Formula & Space group & Functional & Result \\
\hline
Ba2AlAsO6 & Fm-3m & HSEsol & cell volume 455.9 Å³; number of atoms in the cell 40 \\
r-TiAl2 & - & PBEsol & cell volume 373.4 Å³; number of atoms in the cell 24 \\
LiBaInCl6 & P312 & r2SCAN & cell volume (9 atoms) 253.3 Å³; volume per atom 28.14 Å³ \\
triclinic Ru2Ta2C3 & P-1 & r2SCAN & cell volume (7 atoms) 82.61 Å³; volume per atom 11.80 Å³ \\
tetragonal Ti5CuNi2 & P42/mmc & r2SCAN & cell volume 228.4 Å³; number of formula units Z 2; volume per atom 14.27 Å³ \\
TiFeNiSi2 & I-4m2 & r²SCAN+rVV10 & cell volume (10 atoms) 126.7 Å³ \\
hexagonal ErIrIn & P-62m & r2SCAN & cell volume 186.8 Å³; number of atoms in the cell 9 \\
Ir2CoGe4 & C2/m & PBEsol & cell volume 225.1 Å³; number of atoms in the cell 14 \\
RbLiPdF6 & P312 & r2SCAN & cell volume 145.6 Å³; number of formula units Z 1 \\
PtVMoTe6 & Cm & rev-vdW-DF2 & cell volume (18 atoms) 449.9 Å³ \\
hexagonal HfPdZn & P-62m & r2SCAN & cell volume 151.7 Å³; number of atoms in the cell 9; volume per atom 16.85 Å³ \\
rhombohedral AuCoS2 & R-3m & PBEsol & cell volume (hexagonal axes) 196.8 Å³; number of atoms in the cell 12; volume per atom 16.40 Å³ \\
trigonal Ge5C & P3m1 & MS2 & cell volume (Z = 1) 115.1 Å³ \\
tetragonal ordered Ga0.8Al0.2N & I-4m2 & PBE & cell volume (20 atoms) 230.7 Å³ \\
tetragonal SrCaFeGeO6 & P42/mmc & r2SCAN & cell volume 218.9 Å³; number of atoms in the cell 20 \\
rhombohedral Na2Ti3Br8 & R3m & r²SCAN+rVV10 & cell volume (hexagonal axes, Z = 3) 1022 Å³ \\
trigonal Ga2AlP2As & P-3m1 & MACE-MPA-0 (machine-learned potential) & cell volume (6 atoms) 103.9 Å³; volume per atom 17.32 Å³ \\
cubic NaLi2Pb & Fm-3m & r2SCAN & cell volume (Z = 4) 341.0 Å³; volume per atom 21.31 Å³ \\
hexagonal LiBaAs & P-6m2 & PW91 & cell volume 81.71 Å³; number of atoms in the cell 3; volume per atom 27.24 Å³ \\
monoclinic Cs6TlMnO6 & P21/m & r2SCAN & cell volume 765.8 Å³; number of atoms in the cell 28 \\
hexagonal Ti2Te & P63/mmc & PBEsol & cell volume (Z = 2) 116.5 Å³ \\
Ti2ZrSnO8 & I-4 & rigid-ion Morse (force field) & cell volume (24 atoms) 265.8 Å³ \\
Na5PH2 & P4/mmm & PBE+D3(BJ) & cell volume 165.6 Å³; number of atoms in the cell 8 \\
InAsO3 & R3m & r²SCAN+rVV10 & cell volume (hexagonal axes) 230.5 Å³; number of atoms in the cell 15 \\
monoclinic Ba2Ca3Si2N6 & C2/m & r2SCAN & cell volume 424.1 Å³; number of formula units Z 2 \\
MnP-type tungsten phosphide & - & PET-MAD-S 1.6 (machine-learned potential) & cell volume 116.3 Å³; number of formula units Z 4; volume per atom 14.54 Å³ \\
α-tantalum hemicarbide & - & optB88-vdW & cell volume 41.74 Å³; number of atoms in the cell 3; volume per atom 13.91 Å³ \\
tetragonal Pb3HgSnS5 & I4mm & PBEsol & cell volume (20 atoms) 487.5 Å³ \\
rhombohedral SrCu5P2 & R-3m & r2SCAN & cell volume (hexagonal axes, 24 atoms) 403.4 Å³; volume per atom 16.81 Å³ \\
rhombohedral NaFeS3 & R-3 & r2SCAN & cell volume (hexagonal axes, 30 atoms) 573.3 Å³; volume per atom 19.11 Å³ \\
monoclinic ScHfAg & P21/m & PET-MAD-S 1.6 (machine-learned potential) & cell volume 124.3 Å³; number of formula units Z 2 \\
Ca2P2O7·2H2O & P-1 & r²SCAN+rVV10 & cell volume (34 atoms) 366.2 Å³; volume per atom 10.77 Å³ \\